rutile-type ruthenium(IV) oxide / MS2 / density of states within about 0.4 eV of the Fermi level 0.506 states/eV per atom
Nb3MoAl4 [Amm2] / PBEsol / density of states within about 0.4 eV of the Fermi level 0.722 states/eV per atom / energy relative to the I4mm order -1.336 meV/atom
La3P2S [P-3m1], neutral P-on-S antisite, 54-atom cell / rMS-RPBEl / density of states within about 0.4 eV of the Fermi level 0.282 states/eV per atom
hafnium molybdenum titanium nitride (HfMoTiN3) [P-3m1] / LDA / density of states within about 0.4 eV of the Fermi level 0.502 states/eV per atom
intermetallic Mg2Sc2Co [I4/mmm] / SOGGA11 / density of states within about 0.4 eV of the Fermi level 0.660 states/eV per atom / spin polarisation near the Fermi level 0.55 % / largest spin moment on one atom 0.735 μB
Rb8K4As3P [Imm2] / SG4 / density of states within about 0.4 eV of the Fermi level 0.803 states/eV per atom / energy of mixing from Rb2KAs and Rb2KP in the P63/mmc structure 0.680 meV/atom
yttrium indium oxide (Y6In3O2) [I4/mmm], +2.4% isotropic strain within the (001) plane / HSE06 / density of states within about 0.4 eV of the Fermi level 0.329 states/eV per atom / energy relative to the unstrained cell 9.150 meV/atom / mean in-plane stress, positive in tension 2.798 GPa
intermetallic Hf4GaSn [P4/mcc], superlattice, 1/1 stacking / MS-B86bl / density of states within about 0.4 eV of the Fermi level 0.787 states/eV per atom
Ca3H2N4Sr [P1] / r2SCAN+SOC / density of states within about 0.4 eV of the Fermi level 0.343 states/eV per atom
Ti2V2Si4As3P [I4mm] / r2SCAN / density of states within about 0.4 eV of the Fermi level 0.339 states/eV per atom / shear modulus (Hill average) 112.0 GPa / Young's modulus (Hill average) 268.3 GPa / elastic constant C11 342.5 GPa / elastic constant C12 36.47 GPa / elastic constant C13 64.82 GPa
vanadium gallium silicide (V2Ga3Si) [Fdd2] / r2SCAN-L / density of states within about 0.4 eV of the Fermi level 0.669 states/eV per atom
Co4HfIn4Pd4Zr3 [P-43m] / mBEEF / density of states within about 0.4 eV of the Fermi level 0.320 states/eV per atom / spin polarisation near the Fermi level 37.09 % / largest spin moment on one atom 1.731 μB